r2SCAN+rVV10 predicts that Si2Te in Cmcm (remark: without LO-TO splitting) has a highest phonon wavenumber at q = 0 (without LO–TO splitting) of 495 cm-1. HSE gives In_Si at the Ag(111)/Si(111) interface (1.95×10¹⁴ cm⁻²) (remark: another sort of site lies lower; a lone dopant may differ; an idealized interface; the same calculation in r2SCAN failed its lab check) a ΔE vs. main interface site (Si site, Si interior) of 0.69 eV, a ΔE (substituting for Si in Si atomic layer 3, relative to the main interface site) of 0.43 eV, an energy on the substitutional site in the first atomic layer of Si relative to the main interface site of 0.00 eV and an energy on the substitutional site in the first atomic layer of Ag relative to the main interface site of -1.39 eV. r2SCAN+rVV10 predicts that WTe2 in C2/m has an intraband plasma frequency of 0.79 eV, a root-mean-square Fermi velocity of 2.11 ×10⁵ m/s, a ρ0λ product of 195 ×10⁻¹⁶ Ω m², a minimum plasma frequency of 0.32 eV, a plasma frequency along the direction where it is highest of 0.95 eV and a ρλ product along the best axis of 126 ×10⁻¹⁶ Ω m². r2SCAN+rVV10 gives InS in C2/m (at 600 K) a lattice thermal conductivity κL of an individual 100 nm crystallite along the a axis of 2.8 W/m·K, a b-axis lattice thermal conductivity of a single 100 nm grain of 2.2 W/m·K and a phonon thermal conductivity in the c direction inside one 100 nm grain of 0.91 W/m·K. r²SCAN predicts that CaScAlSiO6 in P21/c (at 300 K) has a κL,a of 6.6 W/m·K, a κ_lat (b axis) of 4.9 W/m·K and a κ_lat (c axis) of 5.3 W/m·K. r²SCAN gives Rb2PO3F in Pnma an electric field gradient Vzz at P of 9.90 ×10²¹ V/m², a P quadrupolar asymmetry parameter ηQ of 0.03, an electric field gradient Vzz at F of 15.6 ×10²¹ V/m² and a F quadrupolar asymmetry parameter ηQ of 0.02. r2SCAN+U gives VLuO3 perovskite (remark: without LO-TO splitting) a highest phonon wavenumber at q = 0 (without LO–TO splitting) of 658 cm-1. r2SCAN+rVV10 gives CuC6H8O4·2H2O in P-1 (remark: without LO-TO splitting) a highest phonon wavenumber at q = 0 (without LO–TO splitting) of 3152 cm-1. EAM (force field) predicts that intermetallic TiAg in Pmma ((010) in-plane biaxial strain of -1.2%) has a lowest optical phonon frequency at Γ (imaginary shown as negative) of 70.77 cm-1. r2SCAN+rVV10 gives Bi2SnS4 (bismuth tin sulfide) in C2/m a Bi 6s orbital occupancy per atom of 2.0, an occupied Bi 6s band centre relative to the VBM of -10.74 eV, a Bi 6p orbital occupancy per atom of 2.2, a Sn 5s orbital occupancy per atom of 1.9, an occupied Sn 5s band centre relative to the VBM of -5.72 eV and a Sn 5p orbital occupancy per atom of 1.6. r2SCAN+rVV10 predicts that zirconium(IV) molybdate (ZrMo2O8) in P-3m1 has an ab-plane hole mass of 3.6 m0 and a mh* along c of 4.6 m0. r²SCAN gives intermetallic YScPt6 in P4/mmm (remark: metallic, and in good metals electrons carry most of the heat) a B/G ratio of 2.40, a longitudinal speed of sound of 4.35 km s⁻¹, a shear-wave speed cs of 2.25 km s⁻¹, a mean sound velocity vm of 2.52 km s⁻¹, a Debye temperature (ΘD) of 295 K and a κ_min of 0.76 W/m·K. r2SCAN with HSE06 band edges predicts that crystalline NbTaC2 on amorphous ZrO2 with 7 O/nm² between them (remark: a learned potential made the glass; doubtful) has a Schottky barrier Φp of 3.875 eV. HSE gives WMoO6 (tungsten molybdenum oxide) in R3m a volume per atom of 14.0 Å³ per atom. r²SCAN gives intermetallic La2Pd4CuZn3 in P-4m2 an elastic stiffness constant C11 of 124 GPa, an elastic stiffness constant C12 of 81.1 GPa, an elastic stiffness constant C13 of 96.2 GPa, an elastic stiffness constant C33 of 132 GPa, an elastic stiffness constant C44 of 22.7 GPa and an elastic stiffness constant C66 of 22.4 GPa. GGA-PBEsol gives NiCu6Al in P4/mmm a B0 of 168 GPa. HSE12 predicts that the (11-20) surface of Pb3Sn2Se5 in R-3m (6.4 Å film) has a computed bandgap of 0.30 eV. r²SCAN predicts that Cu2BeGeTe4 in I-42m has a mass per unit volume of 5.81 g cm⁻³, a formation energy with respect to competing phases of 31 meV/atom and a cohesive energy of the solid of 3.25 eV per atom. r²SCAN predicts that YRh2Si2 in I4/mmm has a root-mean-square displacement of Y along one axis at 298 K of 0.072 Å, a root-mean-square displacement of Rh along one axis at 298 K of 0.059 Å and a root-mean-square displacement of Si along one axis at 298 K of 0.065 Å. PET-MAD (a learned potential that was trained on r2SCAN), at its own relaxed structure and not DFT's gives laurite (ruthenium(IV) sulfide) a formation energy from the elements of -0.69 eV per atom. Experimentally, RuS2 (Pa-3) has a formation enthalpy of -47 kcal/mol (298 K). HSE gives CaLaZnNbO6 in P1 a computed min. direct gap of 5.086 eV, an arithmetic mean of the Voigt and Reuss shear moduli of 58.21 GPa, an E_Hill of 154.8 GPa, an isotropic Poisson ratio (VRH) of 0.330, an aggregate compressional wave velocity VP of 6.291 km s⁻¹ and a polycrystalline transverse sound velocity of 3.172 km s⁻¹. HSE gives Mg2CdHgTe4 (magnesium cadmium mercury telluride) in P3m1 ((0001) in-plane biaxial strain of +1%) (remark: without LO-TO splitting) a highest phonon wavenumber at q = 0 (without LO–TO splitting) of 261 cm-1. HSE predicts that the point defect V_S^{0} in MgHgS2 (magnesium mercury sulfide) in I-42d has a change in net magnetic moment per vacancy of 0.00 Bohr magnetons. r²SCAN gives intermetallic HfTiCoNi in F-43m a volume magnetization μ0M of 0.005 T and an electron spin polarisation at εF of -3 %.